DFT-r2SCAN gives ScPtP (Pnma) a unit cell volume (Z = 4) of 189.5 Å³.
DFT-HSE06 gives WN2 (P6422) a volume of the unit cell of 185.7 Å³, a number of formula units Z of 3 and a volume per atom of 20.63 Å³.
MACE-MPA-0 (machine-learned potential) gives Rb2TeSeS4 (P1) a volume of the unit cell of 271.9 Å³ and a number of atoms in the cell of 8.
DFT-r2SCAN predicts that SrMgZnAl2 (Imm2, No. 44) has a cell volume of 227.5 Å³, a number of formula units Z of 2 and a volume per atom of 22.75 Å³.
DFT-r2SCAN gives Ni4GaSi7 (I-42m, No. 121) a conventional cell volume of 314.2 Å³ and a number of formula units Z of 2.
DFT-PBEsol predicts that V5RuGe2 (P-4m2, No. 115) has a unit cell volume of 103.6 Å³ and a number of formula units Z of 1.
MS-B86bl predicts that MgCuSTe (P4/mmm, No. 123) has a unit-cell volume of 79.89 Å³, a number of formula units Z of 1 and a volume per atom of 19.97 Å³.
DFT-r2SCAN predicts that HgPbP2 (I-42d, No. 122) has a unit-cell volume (16 atoms) of 432.3 Å³.
DFT-HSE06 gives GaAl3Sb3As (Pmm2, No. 25) a cell volume (8 atoms) of 220.9 Å³ and a volume per atom of 27.62 Å³.
r2SCAN+U gives SrCu2(SeO3)2Cl2 (P21, No. 4) a unit cell volume of 416.8 Å³ and a number of atoms in the cell of 26.
SCAN gives AlSiTe3 (P-31m, No. 162) a unit cell volume of 301.1 Å³, a number of atoms in the cell of 10 and a volume per atom of 30.11 Å³.
SevenNet-0 (machine-learned potential) gives Ni2NBr (P-6m2, No. 187) a unit-cell volume (Z = 1) of 50.28 Å³.
DFT-r2SCAN gives Tl2NiBr5 (I4mm, No. 107) a volume of the conventional unit cell of 517.4 Å³ and a number of atoms in the cell of 16.
EAM (force field) predicts that Ta4WMo3 (Pmmm, No. 47) has a volume of the conventional unit cell of 133.9 Å³ and a number of formula units Z of 1.
rev-vdW-DF2 predicts that Tl2GeBr6 (Fm-3m) has a unit cell volume (36 atoms) of 1073 Å³.
B3LYP gives L12 ScPt3 a cell volume V (Z = 1) of 65.68 Å³.